formula, symmetry, case, method, remark, result, experimental value
Y₁₁Mg₉Ni₄, #65, -, r2SCAN meta-GGA, -, field gradient Vzz (Ni) 5.27 ×10²¹ V/m²; field gradient's asymmetry (Ni) 0.69; quadrupole coupling size (Ni) 20.7 MHz; highest NQR line (Ni) 11.1 MHz, -
CoGa₂, #123, "double counting: fixed, kelvin: 600, wavelength: 555", r²SCAN+DMFT at 600 K with a fixed double counting, -, "paramagnet's gap in DMFT's optics 0.0 eV; reflectance at 555 nm by DMFT 38 %; absorption coefficient at 555 nm by DMFT 35.3 per μm; weight of the conductivity under 0.5 eV by DMFT, as a share of the bands' 86 %; solar absorptance of a metal's flat surface by DMFT 49 %; daylight transmittance of a metal's 10 nm film by DMFT 36 %", -
KN3, R-3m, -, HSE06 hybrid DFT, -, calculated band gap 5.39 eV, -
Ba2FeNbO6, Fm-3m, -, r²SCAN+U, -, highest phonon frequency 771 cm-1; mean phonon frequency 298 cm-1; Debye temperature of the mean phonon frequency 572 K; widest phonon gap 139 cm-1; zero point energy 55.5 meV/atom; isochoric specific heat at 298 K 0.395 J/(g K), -
C20H16Br2CuN8O8, P-1, -, r²SCAN+rVV10, -, hole mass (along [10−1]) 2.0 m_e; hole mass (at 20° from [101]) 26 m_e, -
CaMg₂AsP, #11, -, r2SCAN meta-GGA, -, volume 22.3 Å³ per atom, -
LiPtH, #123, -, DFT-LDA, -, volume 9.8 Å³ per atom, -
NiAu₂GaO₆, #15, absolute temperature 600 K, r²SCAN+U, -, median speed (heat carriers along the worst direction) 1.6 km/s; median lifetime (heat carriers along the worst direction) 8.2 ps, -
CuAgGa₄As₂Te₄, #21, -, HSE06 hybrid DFT, -, density 5.692 g/cm³; mean distance to the nearest neighbour 2.559 Å; lattice constant a 5.929 Å; lattice constant b 18.43 Å; lattice constant c 5.930 Å; mean distance from Cu to its 4 nearest neighbours 2.595 Å, -
CuCNO, #186, -, HSE06 hybrid DFT, -, calculated smallest direct gap 3.334 eV, -
CuAlSiSe₄, #82, -, r2SCAN meta-GGA, -, largest Pockels coefficient 3.18 pm/V; largest n3r 54.0 pm/V; largest n3r over the permittivity along the field 6.39 pm/V, -
Ca₆Se₃O₂, #12, "+1% biaxial strain parallel to (001), zero out-of-plane strain", AM05, doubtful: the gap is so narrow that the bands may be crossed or inverted, calculated band gap 0.05 eV, -
CdTe, -, Br_Te defect, HSE06 hybrid DFT, -, net spin moment (charge +1) 0 μB, -
Hf₄Ti₃Nb, #25, -, r2SCAN meta-GGA, -, field gradient Vzz (Nb) -2.84 ×10²¹ V/m²; field gradient's asymmetry (Nb) 0.01; quadrupole coupling size (Nb) 22.0 MHz; highest NQR line (Nb) 3.67 MHz, -
Na₂Cr₂SbS₆, #12, -, r2SCAN meta-GGA, -, field gradient Vzz (Na) -0.36 ×10²¹ V/m²; field gradient's asymmetry (Na) 0.24; quadrupole coupling size (Na) 0.905 MHz; highest NQR line (Na) 0.457 MHz; field gradient Vzz (Cr) 0.87 ×10²¹ V/m²; field gradient's asymmetry (Cr) 0.33, -
Zr₂NbIn, #123, -, r2SCAN meta-GGA, -, shear modulus 44.0 GPa; Young's modulus 117 GPa; Poisson ratio 0.32; density 7.59 g/cm³; hydrostatic bulk modulus 109 GPa; universal anisotropy index 0.67, -
ordered AgInSe₀.₅S₁.₅, #5, conduction electrons, HSE06 + SOC, -, Seebeck coefficient at 900 K (doping 1e+18 per cm³) -401 μV/K; Seebeck coefficient at 900 K (doping 1e+19 per cm³) -213 μV/K; Seebeck coefficient at 900 K (doping 1e+20 per cm³) -77 μV/K, -
Ca₂CuZn₂As₃, #194, -, r2SCAN meta-GGA, -, bulk modulus 68 GPa, -
Pr₁₂MgNi₆, #204, -, r2SCAN meta-GGA, -, density 6.53 g/cm³; energy above competing phases -5 meV/atom; states at Fermi level 0.91 per eV per atom, -
Rh₂CuGe, #123, -, r2SCAN meta-GGA, -, plasma frequency 3.70 eV; rms Fermi velocity 3.55 ×10⁵ m/s; resistivity times mean free path 14.4 ×10⁻¹⁶ Ω m²; lowest plasma frequency 3.42 eV; highest plasma frequency 4.21 eV; resistivity times mean free path along best axis 11.2 ×10⁻¹⁶ Ω m², -
TiMo2, Cmcm, -, r2SCAN meta-GGA, -, lowest optical phonon at the zone centre (negative if imaginary) 154.4 cm⁻¹, -
MoS₂(0001) [P6₃/mmc]/Ba₄Sb₂O(001) [I4/mmm] heterostructure, -, -, r²SCAN+rVV10 with HSE06 band edges, -, valence offset (film less substrate) -1.29 eV; conduction offset (film less substrate) -0.798 eV, -
YCuAl, #62, -, r2SCAN meta-GGA, -, formation energy -0.46 eV per atom, -
Cu(NO3)2, Pmn21, -, r²SCAN+U, -, formation energy -0.47 eV per atom, Cu(NO3)2 (phase not stated): formation enthalpy = -73.1 kcal/mol (291 K)
TaSiO₄, #1, -, r2SCAN meta-GGA, -, calculated least direct gap 1.21 eV, -
MgHfIn₂, #123, -, r2SCAN meta-GGA, -, field gradient Vzz (Mg) 1.55 ×10²¹ V/m²; field gradient's asymmetry (Mg) 0.00; quadrupole coupling size (Mg) 7.44 MHz; highest NQR line (Mg) 2.23 MHz; field gradient Vzz (In) 13.4 ×10²¹ V/m²; field gradient's asymmetry (In) 0.76, -
SrCa₄Mg(101) slab, #123, 11.6 Å slab, r²SCAN+SOC, -, density of states within about 0.2 eV of the Fermi level 1.135 states/eV per atom, -
V₂RuB₂, #127, -, r2SCAN meta-GGA, -, formation energy -0.67 eV per atom, -
MnMoN₂, #57, -, r2SCAN meta-GGA, -, "rms displacement at 298 K (N, a) 0.061 Å; rms displacement at 298 K (N, b) 0.061 Å; rms displacement at 298 K (N, c) 0.061 Å", -
Hf₄SiP, #124, -, MVS, -, density of states within about 0.4 eV of the Fermi level 0.325 states/eV per atom, -
Y3Ni8Ge8, I4/mmm, "(105) surface, no spin", r2SCAN meta-GGA, -, work function 4.10 eV, -
C₁₄H₂₄Ge₂, #12, -, HSE06+D3, doubtful, electron effective mass 2.36 electron masses, -